Computed values

crystal; symmetry; method; bulk modulus [GPa]
VFe2In; Fm-3m; PBEsol; 216